Crystal; Space group; Theory; Volume [Å^3/atom]
RbKInSb; P-6m2; DFT-PBEsol; 37.5